First-principles data

| compound | space group | theory | result |
|---|---|---|---|
| CrNiSi | Pnma | DFT-r2SCAN | magnitude of e²qQ/h at the Ni site 8.24 MHz; position of the highest-frequency peak in the nickel NQR spectrum 4.42 MHz; Vzz at the Si nucleus 1.77 ×10²¹ V/m²; Si quadrupolar asymmetry parameter ηQ 0.62 |
| CsTaS₃ | Pnma, #62 | r²SCAN+rVV10 | magnitude of e²qQ/h at the Ta site 1471 MHz; position of the highest-frequency peak in the tantalum NQR spectrum 315 MHz |
| GaGe₂Bi | I4̄2d, #122 | r²SCAN+rVV10 | magnitude of e²qQ/h at the Ge site 71.5 MHz; position of the highest-frequency peak in the germanium NQR spectrum 11.6 MHz; Vzz at the Bi nucleus -0.08 ×10²¹ V/m²; Bi quadrupolar asymmetry parameter ηQ 0.00; magnitude of e²qQ/h at the Bi site 0.832 MHz; position of the highest-frequency peak in the bismuth NQR spectrum 0.139 MHz |
| RbLiSb₂Cl₈ | P1̄, #2 | r²SCAN+rVV10 | magnitude of e²qQ/h at the Li site 0.129 MHz; position of the highest-frequency peak in the lithium NQR spectrum 0.071 MHz; Vzz at the Sb nucleus -16.9 ×10²¹ V/m²; Sb quadrupolar asymmetry parameter ηQ 0.56; magnitude of e²qQ/h at the Sb site 222 MHz; position of the highest-frequency peak in the antimony NQR spectrum 63.3 MHz |